GeSi₄C₅ (space group Imm2, No. 44) was studied in DFT (LDA), where its unit-cell volume (20 atoms) equals 210.0 Å³.
Within DFT-r2SCAN, Ba₂Sr₂InGa₃Al₄ (space group I4mm, No. 107) is found to have a cell volume V (24 atoms) of 658.2 Å³.
Ca2PdAu (space group Cmmm) was studied in DFT-HSE06, where its volume of the unit cell equals 186.3 Å³, its number of formula units Z equals 2 and its volume per atom equals 23.28 Å³.
anti-NiAs-type RhB was studied in revTPSS, where its conventional cell volume (Z = 2) equals 39.99 Å³.
TlI-type SnS was studied in rev-vdW-DF2, where its unit cell volume (Z = 4) equals 192.8 Å³.
HfPtSi (space group P-62m, No. 189) was studied in DFT-PBEsol, where its unit-cell volume (Z = 3) equals 142.4 Å³.
ScTi₂VZn₂ (space group P4/mmm, No. 123) was studied in DFT-PBE, where its volume of the conventional unit cell equals 99.54 Å³ and its number of atoms in the cell equals 6.
Within DFT-r2SCAN, CaRh4B4 (space group P42/n) is found to have a unit cell volume (18 atoms) of 222.7 Å³.
Cs₂CdTl₇ (space group P4mm, No. 99) was studied in DFT-r2SCAN, where its volume of the conventional unit cell equals 362.0 Å³ and its number of atoms in the cell equals 10.
Within DFT-r2SCAN, TiCoBi (space group F-43m, No. 216) is found to have a conventional cell volume (Z = 4) of 214.6 Å³.
NiAg₂Cu₂Al₅ (space group Cm, No. 8) was studied in PET-OMat-S (machine-learned potential), where its unit cell volume equals 304.8 Å³ and its number of formula units Z equals 2.
Cu₂CdSnSe₂S₂ (space group C2, No. 5) was studied in DFT-HSE06, where its volume of the unit cell equals 369.9 Å³ and its number of atoms in the cell equals 16.